Computed values

Task: estimate the r²SCAN result for AgIn(SeO4)2 (space group R-3).
Answer: shortest Se–O bond length 1.62 angstrom, shortest In–O bond length 2.16 angstrom and shortest Ag–O bond length 2.90 angstrom

Q: What does r2SCAN+U give for lead cadmium plutonium oxide (Pb₂CdPuO₆) (space group C2/m)?
A: The volume per atom is 15.6 Å3/atom.

Q: What does r2SCAN+rVV10 give for cesium lithium lanthanum iodide (Cs₂LiLaI₆) (space group P3̄m1)?
A: The formation energy relative to the convex hull is 13 meV per atom, the cohesive energy of the solid is 3.31 eV/atom, the volumetric mass density is 4.46 g/cm3 and the formation energy with SOC is -1.686 eV/atom.
Experiment gives Cs2LiLaI6 (elpasolite, Fm-3m) a density of 4.3 g/cm³ (approximate value, Ce-doped).

Q: What does r2SCAN+rVV10 with HSE06 band edges give for the interface between Ir (001) and Ta₂O₅ (110)?
A: The n-type Schottky barrier is 2.09 eV.

Task: estimate the r2SCAN+rVV10 with HSE06 band edges result for the ferroelectric orthorhombic HfO₂ (110)/KHoS₂ (101̄4) interface (remark: 4f levels left out).
Answer: valence band discontinuity ΔEv (positive if higher in HfO₂) -2.12 eV and conduction band discontinuity ΔEc (positive if higher in HfO₂) 0.74 eV

Q: What does PET-OMat-S (machine-learned potential) give for AgGa₃In₂S₄Se₄ (space group P2)?
A: The Voigt–Reuss–Hill shear modulus is 16.68 GPa, the VRH Young's modulus is 42.62 GPa, the ω_max(Γ) of the simulation cell is 317.1 1/cm, the mixing energy relative to AgIn₅S₄Se₄ and AgGa₅S₄Se₄ in the P4̄2m structure is 8.294 meV per atom, the Poisson's ratio νH in the Hill approximation is 0.277 and the longitudinal sound velocity vl (polycrystalline) is 3.452 km s⁻¹.

Q: What does r²SCAN give for AgBiFe₂O₈ (111) (space group P1) (a half-occupied layer of O termination above O, from the bulk band edges)?
A: The surface ionization potential (IP) is 6.27 eV.

Q: What does r²SCAN give for Ge₂O₄Sn (space group P4₂/mbc) (evaluated at temperature T = 600 K)?
A: The phonon thermal conductivity (κph) is 4.3 W m-1 K-1, the isotope-pure lattice thermal conductivity (LTC) is 4.3 W m-1 K-1, the phonon thermal conductivity for a grain size of 100 nm is 3.0 W m-1 K-1, the phonon thermal diffusivity Dph is 1.6 mm²/s, the isochoric volumetric heat capacity is 2.59 MJ/(m³ K) and the anharmonic phonon line width in % of frequency (heat-capacity-weighted average) is 4.9.

Task: estimate the r²SCAN result for the (110) surface plane of scandium tantalum carbide (ScTa₄C₄) (space group I4/m) (TaC termination above C).
Answer: WF 3.64 eV

Task: estimate the r2SCAN+SOC result for barium nickel phosphide (BaNi₂P₄) (space group Immm) (remark: The undoped crystal's own electrons and holes change the coefficient by 10 μV/K or more up to 10²¹ per cm³ at 300 K, up to 10²¹ at 600 K and up to 10²¹ at 900 K, and the second set's often at heavier doping and lower temperature too. Those values hang on the overlap, and on giving electrons and holes the same relaxation time. r2SCAN can close a real gap. HSE06 gives these bands no gap).
Answer: S_undoped(300 K) 6 μV/K, S_undoped(600 K) 12 μV/K and S_undoped(900 K) 16 μV/K

Task: estimate the r²SCAN result for AsLaP₄ (space group P2₁/m).
Answer: first-neighbor distance r(P–P) 2.16 angstrom, shortest As–P bond length 2.33 angstrom and shortest La–P bond length 3.09 angstrom

Task: estimate the r²SCAN result for the (001) surface of Ru3PdGa4 (space group Pmmm).
Answer: γ_surf 1.75 J/m2